Simulation summary

formula & symmetry & functional & result \\
\hline
LaIn₃ & Pm-3m & r²SCAN & conventional cell volume (Z = 1) 108.3 Å³ \\
Sc & Fm-3m & r²SCAN & unit cell volume (4 atoms) 100.5 Å³ \\
In₂Ga₄PAs₅ & P3m1 & vdW-DF3-opt2 & cell volume (Z = 1) 292.4 Å³ \\
wurtzite beryllium telluride & - & r²SCAN & unit-cell volume 90.60 Å³; number of atoms in the cell 4 \\
beta-cristobalite silicon(IV) oxide & I-42d & vdW-DF3-opt2 & cell volume 174.6 Å³; number of atoms in the cell 12; volume per atom 14.55 Å³ \\
NaVCl₃ & Pnnm & GGA-PBE & unit cell volume 503.6 Å³; number of atoms in the cell 20; volume per atom 25.18 Å³ \\
CaTi2O4-type magnesium aluminium oxide & - & PET-MAD-S 1.6 (machine-learned potential) & unit-cell volume (28 atoms) 238.5 Å³ \\
ScTiAu₄Al₂ & P4/mmm & HSE & unit cell volume 136.1 Å³; number of formula units Z 1 \\
RuGe & Pnma & r²SCAN & cell volume (8 atoms) 117.8 Å³ \\
SrAl₂ZrO₆ & P4/mmm & GGA-PBEsol & cell volume V 99.64 Å³; number of formula units Z 1; volume per atom 9.964 Å³ \\
SnIr₂Te₂S & P2₁/c & r2SCAN+rVV10 & unit cell volume (24 atoms) 501.6 Å³ \\
Ca₃AgAlAs₂Se₂ & P2₁/c & HSE & unit-cell volume 859.3 Å³; number of atoms in the cell 36 \\